DFT results

According to r2SCAN+SOC, hole carriers in BaZnTiSe$_{4}$ (P4/nbm) has a Seebeck coefficient α for a doping density of 1e+18/cm³ at 600 K of 645 μV K⁻¹, a Seebeck coefficient α for a doping density of 1e+19/cm³ at 600 K of 448 μV K⁻¹, a Seebeck coefficient α for a doping density of 1e+20/cm³ at 600 K of 254 μV K⁻¹ and a Seebeck coefficient α for a doping density of 1e+21/cm³ at 600 K of 91 μV K⁻¹.
According to HSE06+SOC, hole carriers in wurtzite InSb has a Seebeck coefficient α for a doping density of 1e+18/cm³ at 600 K of -13 μV K⁻¹, a Seebeck coefficient α for a doping density of 1e+19/cm³ at 600 K of 252 μV K⁻¹ and a Seebeck coefficient α for a doping density of 1e+20/cm³ at 600 K of 128 μV K⁻¹.